Computed values

We ran PBEsol+SOC on CuSrLiF<sub>6</sub> [P312, #149] and found that its net moment is 2.00 μB/formula unit.

We ran r²SCAN+rVV10 on Ta2MoS6 [P63/m] and found that its net moment is 0.00 μB/formula unit.

When Ru<sub>3</sub>Ge<sub>2</sub> [I4/mmm, #139] is calculated with r²SCAN, the net moment is 0.00 μB/formula unit.

We ran r²SCAN on NiCu<sub>2</sub>Se<sub>2</sub> [Ibam, #72] and found that its net moment is 0.00 μB/formula unit.